Simulation summary

Ti4RhPd [P4/mmm, no. 123] by AM05 (remark: without LO-TO splitting) -> highest phonon wavenumber at q = 0 (without LO–TO splitting) 332 cm-1
Ti2Nb8Mo [C2/m] by r2SCAN -> reflectivity (450 nm) 55 %, reflectivity (550 nm) 54 %, reflectivity (633 nm) 57 %, reflectivity (650 nm) 58 %
TaNiAs2 [P-3m1, no. 164] by r2SCAN -> mean net atomic charge of Ta from Bader analysis 1.35 e, mean net atomic charge of Ni from Bader analysis 0.13 e, mean net atomic charge of As from Bader analysis -0.74 e
BaCaZnP2 [Cmc21], K on Ba's site by HSE06 -> (-/0) acceptor level above the valence band 0.03 eV, (-/0) acceptor level below the conduction band 1.17 eV
Cr5Si3 [I4/mcm, no. 140] by r²SCAN+D3 -> local spin moment on Cr 2.11 Bohr magnetons, local spin moment on Si 0.00 Bohr magnetons
TiNb2Rh3 [Cmmm, no. 65] by r2SCAN -> 400–700 nm absorption cross section per volume of a sphere in water in the small-particle limit 9.9 μm²/μm³, 700–1350 nm absorption cross section per volume of a sphere in water in the small-particle limit 4.2 μm²/μm³
Ti2CTe [R3m] by r2SCAN -> occupation n_3d per Ti atom 2.9, occupied Ti 3d band centre relative to EF -2.66 eV, occupation n_2p per C atom 3.4, occupied C 2p band centre relative to EF -3.58 eV, occupation n_5s per Te atom 1.7, occupied Te 5s band centre relative to EF -12.63 eV
PtAl4 [I4/mmm, no. 139] by MS1 -> average volume per atom 16 Å³ per atom
LaSnSbS6 [P312] by r2SCAN -> average volume per atom 26 Å³ per atom
RhIrPd [P-3m1, no. 164] by r2SCAN -> unscreened Drude ħω_p 7.17 eV, smallest principal Drude plasma energy ħω_p 5.47 eV, plasmonic figure of merit −ε′/ε″ at 633 nm 1.0, absorptance averaged over the solar spectrum in the opaque limit 18 %, fraction of daylight transmitted by a 10-nm-thick film 12 %, width of the photon-energy range with hyperbolic dispersion 0.00 eV
CsFe(SeO3)(SeO4) [R32, no. 155] by r²SCAN+U shifted to the HSE06 gap -> zero-frequency electronic refractive index 1.79, electronic part of the relative permittivity (εel) 3.20, n at 589 nm 1.84, long-wavelength birefringence 0.115, double refraction for 589 nm light 0.139, Abbe number 21
C12H12Cl2CuN4O10 [P-1, no. 2] by r²SCAN+rVV10 -> elastic stiffness constant C24 -10.6 GPa, elastic stiffness constant C25 2.6 GPa, elastic stiffness constant C26 -2.4 GPa, elastic stiffness constant C34 -9.3 GPa, elastic stiffness constant C35 -4.3 GPa, elastic stiffness constant C36 3.8 GPa